formula	symmetry	theory	result
orthorhombic ordered Hf₀.₅Zr₁.₅N	No. 38	r2SCAN	conventional cell volume 191.3 Å³; number of atoms in the cell 12
monoclinic HfGa₂F₈	No. 12	LDA	conventional cell volume 289.6 Å³; number of formula units Z 2
cubic Cu₆SnWSe₈	No. 216	HSE06	conventional cell volume (64 atoms) 1475 Å³
rhombohedral InGaTe₃	No. 160	rev-vdW-DF2	conventional cell volume (hexagonal axes, 15 atoms) 430.8 Å³; volume per atom 28.72 Å³
monoclinic Tl₂Ti₂O₅	No. 12	r2SCAN+rVV10	conventional cell volume 286.2 Å³; number of atoms in the cell 18
AlPS2Se2	P-4	PET-MAD-S 1.6+D3(BJ) (machine-learned potential)	conventional cell volume 309.8 Å³; number of atoms in the cell 12
rhombohedral Ta₂GaB	No. 160	PET-OMAD-S (machine-learned potential)	conventional cell volume (hexagonal axes, 12 atoms) 176.7 Å³
cubic RaSnO₃	No. 221	r2SCAN	conventional cell volume (5 atoms) 73.05 Å³
B2 NiAl	Pm-3m	PBEsol	conventional cell volume 23.43 Å³; number of formula units Z 1; volume per atom 11.72 Å³
orthorhombic palladium sesquioxide (Pd₂O₃)	No. 65	r2SCAN	conventional cell volume (20 atoms) 231.0 Å³; volume per atom 11.55 Å³
monoclinic K₄H₂ClBr	No. 10	HSE06	conventional cell volume 232.1 Å³; number of atoms in the cell 8
beta-silicon nitride	-	PBE	conventional cell volume 148.8 Å³; number of atoms in the cell 14
Ti8Ta6Al	R-3	EAM (force field)	conventional cell volume (hexagonal axes) 812.9 Å³; number of atoms in the cell 45
rhombohedral Li₂AgCuF₆	No. 148	r2SCAN	conventional cell volume (hexagonal axes, 30 atoms) 359.4 Å³; volume per atom 11.98 Å³
hexagonal Ta₂Mn₃Si	No. 194	r2SCAN	conventional cell volume (Z = 2) 161.8 Å³; volume per atom 13.48 Å³
monoclinic gallium(III) oxide	-	PET-OMat-S (machine-learned potential)	conventional cell volume 220.0 Å³; number of formula units Z 4
trigonal Hf₂ZrO₆	No. 164	PBE	conventional cell volume (Z = 1) 98.77 Å³
trigonal SrMg₂Cl₆	No. 162	r2SCANh	conventional cell volume 227.3 Å³; number of formula units Z 1; volume per atom 25.26 Å³
Ta4Cu3AgAl4	P2/m	HSEsol	conventional cell volume (12 atoms) 175.1 Å³; volume per atom 14.59 Å³
monoclinic BaAgGa	No. 12	r2SCAN	conventional cell volume 334.1 Å³; number of atoms in the cell 12
trigonal MgZrS₂	No. 156	r2SCAN	conventional cell volume (Z = 3) 211.4 Å³; volume per atom 17.62 Å³
CaFe3C	Pm-3m	r2SCAN	conventional cell volume (Z = 1) 67.00 Å³; volume per atom 13.40 Å³
Mn2PtPd	Pmmm	PBEsol	conventional cell volume (4 atoms) 55.64 Å³
L12 lanthanum tristannide	-	PBEsol	conventional cell volume 105.8 Å³; number of formula units Z 1